{"compound": "CaAg2SiTe4", "space_group": "I-42m, no. 121", "method": "HSE06 with spin–orbit coupling", "undoped electrical conductivity over relaxation time at 900 K [×10¹⁸ per Ω m s]": 4.8e-05}
{"compound": "Nb2Rh2InSb", "space_group": "I-42d, no. 122", "method": "r2SCAN with spin–orbit coupling", "remark": "The undoped crystal's own electrons and holes change the coefficient by 10 μV/K or more up to 10¹⁸ per cm³ at 600 K and up to 10¹⁹ at 900 K, and the second set's often at heavier doping and lower temperature too. Those values hang on the gap, and on giving electrons and holes the same relaxation time. HSE06 gives these bands a gap of 0.82 eV", "conductivity-to-relaxation-time ratio (undoped, a direction, 300 K) [×10¹⁸ per Ω m s]": 0.00030, "conductivity-to-relaxation-time ratio (undoped, a direction, 600 K) [×10¹⁸ per Ω m s]": 0.073, "conductivity-to-relaxation-time ratio (undoped, a direction, 900 K) [×10¹⁸ per Ω m s]": 0.61, "relaxation-time-normalized electrical conductivity of the undoped crystal parallel to the c axis at 300 K [×10¹⁸ per Ω m s]": 0.00010, "relaxation-time-normalized electrical conductivity of the undoped crystal parallel to the c axis at 600 K [×10¹⁸ per Ω m s]": 0.031, "relaxation-time-normalized electrical conductivity of the undoped crystal parallel to the c axis at 900 K [×10¹⁸ per Ω m s]": 0.27}
{"compound": "CuBe2GaTe4", "space_group": "I-42m", "method": "r2SCAN with spin–orbit coupling", "remark": "The undoped crystal's own electrons and holes change the coefficient by 10 μV/K or more up to 10¹⁸ per cm³ at 900 K, and the second set's often at heavier doping and lower temperature too. Those values hang on the gap, and on giving electrons and holes the same relaxation time. r2SCAN usually makes a gap too narrow. HSE06 gives these bands a gap of 1.37 eV", "conductivity-to-relaxation-time ratio (undoped, a direction, 600 K) [×10¹⁸ per Ω m s]": 0.00050, "conductivity-to-relaxation-time ratio (undoped, a direction, 900 K) [×10¹⁸ per Ω m s]": 0.017, "relaxation-time-normalized electrical conductivity of the undoped crystal parallel to the c axis at 600 K [×10¹⁸ per Ω m s]": 0.00054, "relaxation-time-normalized electrical conductivity of the undoped crystal parallel to the c axis at 900 K [×10¹⁸ per Ω m s]": 0.018}
{"compound": "Sr2SnS3", "space_group": "Immm, no. 71", "method": "r2SCAN with spin–orbit coupling", "undoped electrical conductivity over relaxation time at 900 K [×10¹⁸ per Ω m s]": 0.0011}
{"compound": "Y3SbO3", "space_group": "C2/m, no. 12", "method": "r2SCAN with spin–orbit coupling", "remark": "The undoped crystal's own electrons and holes change the coefficient by 10 μV/K or more up to 10¹⁸ per cm³ at 600 K and up to 10¹⁹ at 900 K, and the second set's often at heavier doping and lower temperature too. Those values hang on the gap, and on giving electrons and holes the same relaxation time. r2SCAN usually makes a gap too narrow. HSE06 gives these bands a gap of 0.95 eV", "undoped electrical conductivity over relaxation time along the best-conducting direction at 600 K [×10¹⁸ per Ω m s]": 0.097, "undoped electrical conductivity over relaxation time along the best-conducting direction at 900 K [×10¹⁸ per Ω m s]": 1.4, "electrical conductivity divided by relaxation time (undoped, second-best conducting axis, 600 K) [×10¹⁸ per Ω m s]": 0.0076, "electrical conductivity divided by relaxation time (undoped, second-best conducting axis, 900 K) [×10¹⁸ per Ω m s]": 0.091, "intrinsic conductivity per relaxation time σ/τ at 600 K along the least conductive axis [×10¹⁸ per Ω m s]": 0.0025, "intrinsic conductivity per relaxation time σ/τ at 900 K along the least conductive axis [×10¹⁸ per Ω m s]": 0.032}
{"compound": "PtSnSe4", "space_group": "C2/m", "method": "r2SCAN with spin–orbit coupling", "remark": "The undoped crystal's own electrons and holes change the coefficient by 10 μV/K or more up to 10¹⁹ per cm³ at 900 K, and the second set's often at heavier doping and lower temperature too. Those values hang on the gap, and on giving electrons and holes the same relaxation time. r2SCAN usually makes a gap too narrow. HSE06 gives these bands a gap of 0.99 eV", "undoped electrical conductivity over relaxation time along the best-conducting direction at 600 K [×10¹⁸ per Ω m s]": 0.011, "undoped electrical conductivity over relaxation time along the best-conducting direction at 900 K [×10¹⁸ per Ω m s]": 0.19, "electrical conductivity divided by relaxation time (undoped, second-best conducting axis, 600 K) [×10¹⁸ per Ω m s]": 0.0067, "electrical conductivity divided by relaxation time (undoped, second-best conducting axis, 900 K) [×10¹⁸ per Ω m s]": 0.15, "intrinsic conductivity per relaxation time σ/τ at 600 K along the least conductive axis [×10¹⁸ per Ω m s]": 0.0040, "intrinsic conductivity per relaxation time σ/τ at 900 K along the least conductive axis [×10¹⁸ per Ω m s]": 0.082}
{"compound": "Bi3AsS3", "space_group": "P2_1/m, no. 11", "method": "r2SCAN with spin–orbit coupling", "remark": "The undoped crystal's own electrons and holes change the coefficient by 10 μV/K or more up to 10¹⁹ per cm³ at 300 K, up to 10²⁰ at 600 K and up to 10²⁰ at 900 K, and the second set's often at heavier doping and lower temperature too. Those values hang on the gap, and on giving electrons and holes the same relaxation time. r2SCAN usually makes a gap too narrow. HSE06 gives these bands a gap of 0.05 eV", "undoped electrical conductivity over relaxation time along the best-conducting direction at 300 K [×10¹⁸ per Ω m s]": 1.8, "undoped electrical conductivity over relaxation time along the best-conducting direction at 600 K [×10¹⁸ per Ω m s]": 6.7, "undoped electrical conductivity over relaxation time along the best-conducting direction at 900 K [×10¹⁸ per Ω m s]": 13, "electrical conductivity divided by relaxation time (undoped, second-best conducting axis, 300 K) [×10¹⁸ per Ω m s]": 1.1, "electrical conductivity divided by relaxation time (undoped, second-best conducting axis, 600 K) [×10¹⁸ per Ω m s]": 4.0, "electrical conductivity divided by relaxation time (undoped, second-best conducting axis, 900 K) [×10¹⁸ per Ω m s]": 8.4}
{"compound": "Sr2ZnZrS5", "space_group": "Cmc2_1, no. 36", "method": "HSE06 with spin–orbit coupling", "conductivity-to-relaxation-time ratio (undoped, a direction, 900 K) [×10¹⁸ per Ω m s]": 0.00032, "b-axis electrical conductivity per relaxation time σ/τ of the undoped material at 900 K [×10¹⁸ per Ω m s]": 2.9e-05, "relaxation-time-normalized electrical conductivity of the undoped crystal parallel to the c axis at 900 K [×10¹⁸ per Ω m s]": 0.00011}
{"compound": "Ag2HgGeSeS3", "space_group": "Cm, no. 8", "method": "r2SCAN with spin–orbit coupling", "remark": "The undoped crystal's own electrons and holes change the coefficient by 10 μV/K or more up to 10¹⁹ per cm³ at 600 K and up to 10²⁰ at 900 K, and the second set's often at heavier doping and lower temperature too. Those values, of which some even have their sign reversed, hang on the gap, and on giving electrons and holes the same relaxation time. r2SCAN usually makes a gap too narrow. HSE06 gives these bands a gap of 1.04 eV", "undoped electrical conductivity over relaxation time along the best-conducting direction at 300 K [×10¹⁸ per Ω m s]": 0.00077, "undoped electrical conductivity over relaxation time along the best-conducting direction at 600 K [×10¹⁸ per Ω m s]": 0.13, "undoped electrical conductivity over relaxation time along the best-conducting direction at 900 K [×10¹⁸ per Ω m s]": 0.82, "electrical conductivity divided by relaxation time (undoped, second-best conducting axis, 300 K) [×10¹⁸ per Ω m s]": 0.00069, "electrical conductivity divided by relaxation time (undoped, second-best conducting axis, 600 K) [×10¹⁸ per Ω m s]": 0.12, "electrical conductivity divided by relaxation time (undoped, second-best conducting axis, 900 K) [×10¹⁸ per Ω m s]": 0.77}
{"compound": "AlSiS", "space_group": "R-3m, no. 166", "method": "r2SCAN with spin–orbit coupling", "remark": "The undoped crystal's own electrons and holes change the coefficient by 10 μV/K or more up to 10¹⁸ per cm³ at 900 K, and the second set's often at heavier doping and lower temperature too. Those values hang on the gap, and on giving electrons and holes the same relaxation time. r2SCAN usually makes a gap too narrow. HSE06 gives these bands a gap of 1.47 eV", "undoped electrical conductivity over relaxation time at 600 K [×10¹⁸ per Ω m s]": 0.00025, "undoped electrical conductivity over relaxation time at 900 K [×10¹⁸ per Ω m s]": 0.015}
{"compound": "In2GeTe", "space_group": "I-42d, no. 122", "method": "HSE06 with spin–orbit coupling", "conductivity-to-relaxation-time ratio (undoped, a direction, 300 K) [×10¹⁸ per Ω m s]": 0.00067, "conductivity-to-relaxation-time ratio (undoped, a direction, 600 K) [×10¹⁸ per Ω m s]": 0.070, "conductivity-to-relaxation-time ratio (undoped, a direction, 900 K) [×10¹⁸ per Ω m s]": 0.40, "relaxation-time-normalized electrical conductivity of the undoped crystal parallel to the c axis at 300 K [×10¹⁸ per Ω m s]": 0.00057, "relaxation-time-normalized electrical conductivity of the undoped crystal parallel to the c axis at 600 K [×10¹⁸ per Ω m s]": 0.061, "relaxation-time-normalized electrical conductivity of the undoped crystal parallel to the c axis at 900 K [×10¹⁸ per Ω m s]": 0.35}
{"compound": "Na3AlAs2", "space_group": "Ibam, no. 72", "method": "r2SCAN with spin–orbit coupling", "conductivity-to-relaxation-time ratio (undoped, a direction, 900 K) [×10¹⁸ per Ω m s]": 0.0010, "b-axis electrical conductivity per relaxation time σ/τ of the undoped material at 900 K [×10¹⁸ per Ω m s]": 0.00073, "relaxation-time-normalized electrical conductivity of the undoped crystal parallel to the c axis at 900 K [×10¹⁸ per Ω m s]": 0.0015}
{"compound": "Cd4OS3", "space_group": "Pmn21", "method": "r2SCAN with spin–orbit coupling", "remark": "The undoped crystal's own electrons and holes change the coefficient by 10 μV/K or more up to 10¹⁸ per cm³ at 900 K, and the second set's often at heavier doping and lower temperature too. Those values hang on the gap, and on giving electrons and holes the same relaxation time. r2SCAN usually makes a gap too narrow. HSE06 gives these bands a gap of 1.77 eV", "conductivity-to-relaxation-time ratio (undoped, a direction, 600 K) [×10¹⁸ per Ω m s]": 8.8e-05, "conductivity-to-relaxation-time ratio (undoped, a direction, 900 K) [×10¹⁸ per Ω m s]": 0.0067, "b-axis electrical conductivity per relaxation time σ/τ of the undoped material at 600 K [×10¹⁸ per Ω m s]": 8.4e-05, "b-axis electrical conductivity per relaxation time σ/τ of the undoped material at 900 K [×10¹⁸ per Ω m s]": 0.0065, "relaxation-time-normalized electrical conductivity of the undoped crystal parallel to the c axis at 600 K [×10¹⁸ per Ω m s]": 8.8e-05, "relaxation-time-normalized electrical conductivity of the undoped crystal parallel to the c axis at 900 K [×10¹⁸ per Ω m s]": 0.0070}
{"compound": "Zn2Sn2As3P", "space_group": "C2, no. 5", "method": "r2SCAN with spin–orbit coupling", "remark": "The undoped crystal's own electrons and holes change the coefficient by 10 μV/K or more up to 10¹⁸ per cm³ at 600 K and up to 10¹⁹ at 900 K, and the second set's often at heavier doping and lower temperature too. Those values hang on the gap, and on giving electrons and holes the same relaxation time. r2SCAN usually makes a gap too narrow. HSE06 gives these bands a gap of 0.95 eV", "undoped electrical conductivity over relaxation time at 300 K [×10¹⁸ per Ω m s]": 3.3e-05, "undoped electrical conductivity over relaxation time at 600 K [×10¹⁸ per Ω m s]": 0.016, "undoped electrical conductivity over relaxation time at 900 K [×10¹⁸ per Ω m s]": 0.16}
{"compound": "Hf2CuGe4", "space_group": "Cmcm", "method": "r2SCAN with spin–orbit coupling", "remark": "The undoped crystal's own electrons and holes change the coefficient by 10 μV/K or more up to 10²¹ per cm³ at 300 K, up to 10²¹ at 600 K and up to 10²¹ at 900 K, and the second set's often at heavier doping and lower temperature too. Those values hang on the overlap, and on giving electrons and holes the same relaxation time", "undoped electrical conductivity over relaxation time at 300 K [×10¹⁸ per Ω m s]": 230, "undoped electrical conductivity over relaxation time at 600 K [×10¹⁸ per Ω m s]": 230, "undoped electrical conductivity over relaxation time at 900 K [×10¹⁸ per Ω m s]": 230}
{"compound": "Cs2Pd3S4", "space_group": "Fmmm, no. 69", "method": "r2SCAN with spin–orbit coupling", "remark": "The undoped crystal's own electrons and holes change the coefficient by 10 μV/K or more up to 10¹⁸ per cm³ at 900 K, and the second set's often at heavier doping and lower temperature too. Those values hang on the gap, and on giving electrons and holes the same relaxation time. r2SCAN usually makes a gap too narrow. HSE06 gives these bands a gap of 2.35 eV", "conductivity-to-relaxation-time ratio (undoped, a direction, 900 K) [×10¹⁸ per Ω m s]": 0.0021, "b-axis electrical conductivity per relaxation time σ/τ of the undoped material at 900 K [×10¹⁸ per Ω m s]": 0.0015, "relaxation-time-normalized electrical conductivity of the undoped crystal parallel to the c axis at 900 K [×10¹⁸ per Ω m s]": 0.00076}
{"compound": "ordered MoTe1.5Se0.5", "space_group": "P3m1, no. 156", "method": "r2SCAN with spin–orbit coupling", "remark": "The undoped crystal's own electrons and holes change the coefficient by 10 μV/K or more up to 10¹⁸ per cm³ at 600 K and up to 10¹⁹ at 900 K, and the second set's often at heavier doping and lower temperature too. Those values, of which some even have their sign reversed, hang on the gap, and on giving electrons and holes the same relaxation time. r2SCAN usually makes a gap too narrow. HSE06 gives these bands a gap of 0.95 eV", "conductivity-to-relaxation-time ratio (undoped, a direction, 300 K) [×10¹⁸ per Ω m s]": 1.5e-05, "conductivity-to-relaxation-time ratio (undoped, a direction, 600 K) [×10¹⁸ per Ω m s]": 0.022, "conductivity-to-relaxation-time ratio (undoped, a direction, 900 K) [×10¹⁸ per Ω m s]": 0.31, "relaxation-time-normalized electrical conductivity of the undoped crystal parallel to the c axis at 600 K [×10¹⁸ per Ω m s]": 0.0023, "relaxation-time-normalized electrical conductivity of the undoped crystal parallel to the c axis at 900 K [×10¹⁸ per Ω m s]": 0.049}
{"compound": "As2Se2S", "space_group": "C2/m, no. 12", "method": "HSE06 with spin–orbit coupling", "undoped electrical conductivity over relaxation time at 600 K [×10¹⁸ per Ω m s]": 6.4e-05, "undoped electrical conductivity over relaxation time at 900 K [×10¹⁸ per Ω m s]": 0.0058}
{"compound": "ZnPt3O6", "space_group": "Cmmm, no. 65", "method": "HSE06 with spin–orbit coupling", "undoped electrical conductivity over relaxation time at 600 K [×10¹⁸ per Ω m s]": 0.00034, "undoped electrical conductivity over relaxation time at 900 K [×10¹⁸ per Ω m s]": 0.023}
{"compound": "Pd3PtS4", "space_group": "P4_2/m, no. 84", "method": "r2SCAN with spin–orbit coupling", "remark": "The undoped crystal's own electrons and holes change the coefficient by 10 μV/K or more up to 10¹⁹ per cm³ at 300 K, up to 10²⁰ at 600 K and up to 10²⁰ at 900 K, and the second set's often at heavier doping and lower temperature too. Those values, of which some even have their sign reversed, hang on the gap, and on giving electrons and holes the same relaxation time. r2SCAN usually makes a gap too narrow. HSE06 gives these bands a gap of 0.76 eV", "conductivity-to-relaxation-time ratio (undoped, a direction, 300 K) [×10¹⁸ per Ω m s]": 0.36, "conductivity-to-relaxation-time ratio (undoped, a direction, 600 K) [×10¹⁸ per Ω m s]": 2.0, "conductivity-to-relaxation-time ratio (undoped, a direction, 900 K) [×10¹⁸ per Ω m s]": 4.4, "relaxation-time-normalized electrical conductivity of the undoped crystal parallel to the c axis at 300 K [×10¹⁸ per Ω m s]": 0.76, "relaxation-time-normalized electrical conductivity of the undoped crystal parallel to the c axis at 600 K [×10¹⁸ per Ω m s]": 3.9, "relaxation-time-normalized electrical conductivity of the undoped crystal parallel to the c axis at 900 K [×10¹⁸ per Ω m s]": 8.6}
{"compound": "Er2Mo2C3", "space_group": "C2/m, no. 12", "method": "r2SCAN with spin–orbit coupling", "remark": "The undoped crystal's own electrons and holes change the coefficient by 10 μV/K or more up to 10²¹ per cm³ at 300 K, up to 10²¹ at 600 K and up to 10²¹ at 900 K, and the second set's often at heavier doping and lower temperature too. Those values, of which some even have their sign reversed, hang on the overlap, and on giving electrons and holes the same relaxation time. r2SCAN can close a real gap", "intrinsic conductivity per relaxation time σ/τ at 300 K along the least conductive axis [×10¹⁸ per Ω m s]": 110, "intrinsic conductivity per relaxation time σ/τ at 600 K along the least conductive axis [×10¹⁸ per Ω m s]": 110, "intrinsic conductivity per relaxation time σ/τ at 900 K along the least conductive axis [×10¹⁸ per Ω m s]": 120}
{"compound": "delafossite copper indium oxide", "space_group": "R-3m, no. 166", "method": "HSE06 with spin–orbit coupling", "conductivity-to-relaxation-time ratio (undoped, a direction, 900 K) [×10¹⁸ per Ω m s]": 0.00052, "relaxation-time-normalized electrical conductivity of the undoped crystal parallel to the c axis at 900 K [×10¹⁸ per Ω m s]": 0.00035}
{"compound": "Zn2Sn2SbP3", "space_group": "C2, no. 5", "method": "r2SCAN with spin–orbit coupling", "remark": "The undoped crystal's own electrons and holes change the coefficient by 10 μV/K or more up to 10¹⁸ per cm³ at 900 K, and the second set's often at heavier doping and lower temperature too. Those values hang on the gap, and on giving electrons and holes the same relaxation time. r2SCAN usually makes a gap too narrow. HSE06 gives these bands a gap of 1.00 eV", "undoped electrical conductivity over relaxation time at 600 K [×10¹⁸ per Ω m s]": 0.0048, "undoped electrical conductivity over relaxation time at 900 K [×10¹⁸ per Ω m s]": 0.083}
{"compound": "CsCu2Sc3Te6", "space_group": "C2/m, no. 12", "method": "HSE06 with spin–orbit coupling", "undoped electrical conductivity over relaxation time along the best-conducting direction at 300 K [×10¹⁸ per Ω m s]": 0.00034, "undoped electrical conductivity over relaxation time along the best-conducting direction at 600 K [×10¹⁸ per Ω m s]": 0.094, "undoped electrical conductivity over relaxation time along the best-conducting direction at 900 K [×10¹⁸ per Ω m s]": 0.76, "electrical conductivity divided by relaxation time (undoped, second-best conducting axis, 300 K) [×10¹⁸ per Ω m s]": 0.00023, "electrical conductivity divided by relaxation time (undoped, second-best conducting axis, 600 K) [×10¹⁸ per Ω m s]": 0.061, "electrical conductivity divided by relaxation time (undoped, second-best conducting axis, 900 K) [×10¹⁸ per Ω m s]": 0.48}